Simulation summary

## La5Sc4In4 in I4/m
r2SCAN meta-GGA results
unit cell volume (Z = 2): 805.2 Å³
volume per atom: 30.97 Å³

## Ca2AgSn in P4/mmm, No. 123
PET-OMAD-S (machine-learned potential) results
unit cell volume (4 atoms): 102.1 Å³
volume per atom: 25.53 Å³

## LiLa2FeO6 in R-3, No. 148
r²SCAN+rVV10 results
unit cell volume (hexagonal axes, 30 atoms): 331.8 Å³

## CsTbCdSe3 in Cmcm, No. 63
r2SCAN meta-GGA results
unit cell volume: 772.3 Å³
number of formula units Z: 4

## calcium pyrotantalate in Cmcm, No. 63
r2SCAN meta-GGA results
unit cell volume (44 atoms): 587.8 Å³

## CaVF5 in Immm, No. 71
r2SCAN meta-GGA results
remark: not the ground state
unit cell volume: 208.9 Å³
number of atoms in the cell: 14
volume per atom: 14.92 Å³

## K4Fe12O19(OH)2 in C2/m, No. 12
r²SCAN+U results
unit cell volume (78 atoms): 976.6 Å³

## ZnCP2 in R-3m, No. 166
DFT (PBEsol) results
unit cell volume (hexagonal axes): 213.8 Å³
number of formula units Z: 3
volume per atom: 17.82 Å³